Calculated properties

r2SCAN+D4 predicts that the (201) face of SbTeBr (Pnma, no. 62) has a surface energy γ of 0.2 J/m².

r2SCAN+U predicts that the (001) face of Na4FeO4 (sodium ferrate(IV)) (P-1, no. 2) (top layer Na, then O) has a surface energy γ of 0.7 J/m².

r2SCAN gives the (11-20) surface of Fe3AlC (R-3m) a surface energy γ of 2.3 J/m².

r2SCAN predicts that the (1-11) face of Lu11Y12TaO26(O2)11 (P1, no. 1) has a surface energy γ of 1.1 J/m².

SevenNet-l3i5 (machine-learned potential) gives the (10-10) surface of NbCrSi (P-62m) (17.1 Å film) a surface energy γ of 2.4 J/m².

r2SCAN predicts that the (110) surface of Heusler Co2NbAl (Fm-3m) has a surface energy γ of 2.6 J/m².

r2SCAN gives the (101) face of Ta7Mo2Ga3 (P4_2/mmc, no. 131) a surface energy γ of 2.4 J/m².

r2SCAN+rVV10 predicts that the (001) face of BaSrC3 (P2_1/m, no. 11) has a surface energy γ of 0.7 J/m².